* Ni3BeSi4 [R-3m], double counting: fixed, bands: r2scan, kelvin: 600: r²SCAN+DMFT at 600 K with a fixed double counting, paramagnetic E_g (DMFT, paramagnetic) 0.0 eV, effective mass enhancement from dynamical mean-field theory 1.07
* Mg2Ru2O7 [I4122], u: 5.0, double counting: following, bands: pbesol, kelvin: 600: PBEsol+DMFT at 600 K with U = 5 eV, paramagnetic E_g (DMFT, paramagnetic) 0.0 eV, largest long-lived local moment of the paramagnet along a single axis from dynamical mean-field theory 0.86 Bohr magnetons, largest equal-time local moment along one axis in DMFT 1.89 Bohr magnetons
* orthorhombic Fe2MnY3C6 [#38], double counting: fixed, bands: r2scan, kelvin: 600: r²SCAN+DMFT at 600 K with a fixed double counting, paramagnetic E_g (DMFT, paramagnetic) 0.0 eV, largest long-lived local moment of the paramagnet along a single axis from dynamical mean-field theory 1.31 Bohr magnetons, largest equal-time local moment along one axis in DMFT 2.28 Bohr magnetons
* MgFePt6 [P4/mmm]: PBEsol+DMFT at 600 K with a fixed double counting, paramagnetic E_g (DMFT, paramagnetic) 0.0 eV, largest equal-time local moment along one axis in DMFT 3.04 Bohr magnetons, long-time μ_loc (DMFT) 2.89 Bohr magnetons
* hexagonal NbTlSe2 [#187], double counting: fixed, bands: r2scan, kelvin: 600: r²SCAN+DMFT at 600 K with a fixed double counting, paramagnetic E_g (DMFT, paramagnetic) 0.0 eV, effective mass enhancement from dynamical mean-field theory 1.12, DMFT Sommerfeld coefficient per mole of formula units 5.5 mJ/(mol K²), long-time μ_loc (DMFT) 0.19 Bohr magnetons, DMFT instantaneous local magnetic moment 1.69 Bohr magnetons
* tetragonal Nb3Se2 [#139]: PBEsol+DMFT at 600 K with a fixed double counting, paramagnetic E_g (DMFT, paramagnetic) 0.0 eV, effective mass enhancement from dynamical mean-field theory 1.09, DMFT Sommerfeld coefficient per mole of formula units 4.5 mJ/(mol K²), DMFT instantaneous local magnetic moment 1.719 Bohr magnetons, long-time μ_loc (DMFT) 0.08 Bohr magnetons
* tetragonal AlNi6Co [#123]: r²SCAN+DMFT at 600 K with a fixed double counting, paramagnetic E_g (DMFT, paramagnetic) 0.0 eV, largest equal-time local moment along one axis in DMFT 1.66 Bohr magnetons, largest long-lived local moment of the paramagnet along a single axis from dynamical mean-field theory 1.08 Bohr magnetons
* orthorhombic CoFeSi [#62]: r²SCAN+DMFT at 600 K with a fixed double counting, paramagnetic E_g (DMFT, paramagnetic) 0.0 eV, largest equal-time local moment along one axis in DMFT 1.84 Bohr magnetons, largest long-lived local moment of the paramagnet along a single axis from dynamical mean-field theory 0.75 Bohr magnetons